{"compound": "F₆Na₂RbTi", "space_group": "Pnnm, No. 58", "method": "r2SCAN+U", "electron mass (along a) [m_e]": 31}
{"compound": "CO₅Tb₂", "space_group": "Cmcm, No. 63", "method": "r2SCAN meta-GGA", "electron mass (along a) [m_e]": 0.83, "electron mass (along b) [m_e]": 0.87, "electron mass (along c) [m_e]": 2.4}
{"compound": "Cl₆LaRbTl₂", "space_group": "R3, No. 146", "method": "r2SCAN+rVV10", "electron mass (in the ab plane) [m_e]": 42, "electron mass (along c) [m_e]": 46}
{"compound": "As₂Ca₆I₃P", "space_group": "C2/m, No. 12", "method": "r2SCAN+rVV10", "electron mass (along a) [m_e]": 0.44, "electron mass (along b) [m_e]": 0.44, "electron mass (normal to the ab plane) [m_e]": 0.49}
{"compound": "O₂Pt", "space_group": "R-3m, No. 166", "method": "r2SCAN+rVV10", "electron mass (in the ab plane) [m_e]": 0.88, "electron mass (along c) [m_e]": 1.3}
{"compound": "Bi₂CoO₆Zn", "space_group": "R3, No. 146", "method": "r2SCAN+U", "electron mass (in the ab plane) [m_e]": 1.7, "electron mass (along c) [m_e]": 0.93}
{"compound": "Br₆Cl₃Cs₃Sb₂", "space_group": "P-3m1, No. 164", "method": "r2SCAN+rVV10", "electron mass (in the ab plane) [m_e]": 0.40, "electron mass (along c) [m_e]": 0.49}
{"compound": "IrPTe", "space_group": "Pca2₁, No. 29", "method": "r2SCAN meta-GGA", "electron mass (along c) [m_e]": 0.53, "electron mass (along a) [m_e]": 0.64, "electron mass (along b) [m_e]": 0.92}
{"compound": "AgBa₂GaSe₅", "space_group": "Cmc2₁, No. 36", "method": "r2SCAN+rVV10", "electron mass (along a) [m_e]": 0.20, "electron mass (along c) [m_e]": 1.7, "electron mass (along b) [m_e]": 4.2}
{"compound": "GeK₂P₂", "space_group": "Ibam, No. 72", "method": "r2SCAN+rVV10", "electron mass (along c) [m_e]": 0.68, "electron mass (along a) [m_e]": 1.2, "electron mass (along b) [m_e]": 2.1}
{"compound": "Cl₂F₂MnTl₂", "space_group": "I4/mmm, No. 139", "method": "r2SCAN+U+rVV10", "electron mass (in the ab plane) [m_e]": 0.48, "electron mass (along c) [m_e]": 0.73}
{"compound": "CaCrIrO6", "space_group": "P-31c", "method": "r2SCAN meta-GGA", "electron mass (in the ab plane) [m_e]": 2.5, "electron mass (along c) [m_e]": 8.8}
{"compound": "tundrite C₂Ce₂Na₂O₁₂SiTi", "method": "r2SCAN+U", "electron mass (at 3° from a) [m_e]": 4.0, "electron mass (at 9° from the normal to the ac plane) [m_e]": 11}
{"compound": "LuCu2O4", "space_group": "I41/a", "method": "r2SCAN meta-GGA", "electron mass (in the ab plane) [m_e]": 1.3, "electron mass (along c) [m_e]": 1.1}
{"compound": "Cd(NO₃)₂·4H₂O", "space_group": "Fdd2, No. 43", "method": "r2SCAN+rVV10", "electron mass (along a) [m_e]": 18, "electron mass (along b) [m_e]": 20, "electron mass (along c) [m_e]": 23}
{"compound": "C15H8ClNO2", "space_group": "P-1", "method": "r2SCAN+rVV10", "electron mass (at 8° from [01−1]) [m_e]": 4.2, "electron mass (at 18° from [1−1−1]) [m_e]": 16, "electron mass (at 18° from [110]) [m_e]": 40}
{"compound": "O₆RbVW", "space_group": "P312, No. 149", "method": "r2SCAN meta-GGA", "electron mass (in the ab plane) [m_e]": 0.93}
{"compound": "Ag₃CsP₂Rb₂", "space_group": "R-3m, No. 166", "method": "r2SCAN+rVV10", "electron mass (in the ab plane) [m_e]": 0.30, "electron mass (along c) [m_e]": 0.56}
{"compound": "BrInO₄Sb₂", "space_group": "P4/mmm, No. 123", "method": "r2SCAN meta-GGA", "electron mass (in the ab plane) [m_e]": 0.23, "electron mass (along c) [m_e]": 0.40}
{"compound": "BaLiN₃U", "space_group": "P2₁/m, No. 11", "method": "r2SCAN meta-GGA", "electron mass (along b) [m_e]": 2.7, "electron mass (at 2° from [10−1]) [m_e]": 16, "electron mass (at 2° from [101]) [m_e]": 37}
{"compound": "C16H36I8N4O4Pb3", "space_group": "P-1", "method": "r2SCAN+rVV10", "electron mass (at 17° from [101]) [m_e]": 3.4, "electron mass (at 6° from [1−1−1]) [m_e]": 6.4, "electron mass (at 12° from [11−1]) [m_e]": 17}
{"compound": "La3Si6N11", "space_group": "P4bm", "method": "r2SCAN meta-GGA", "electron mass (in the ab plane) [m_e]": 1.8, "electron mass (along c) [m_e]": 31}
{"compound": "BiMoO₆Sn", "space_group": "P4₂nm, No. 102", "method": "r2SCAN+U", "electron mass (in the ab plane) [m_e]": 2.2, "electron mass (along c) [m_e]": 4.9}
{"compound": "PO2F", "space_group": "P212121", "method": "r2SCAN+rVV10", "electron mass (along a) [m_e]": 0.54, "electron mass (along c) [m_e]": 0.61, "electron mass (along b) [m_e]": 0.62}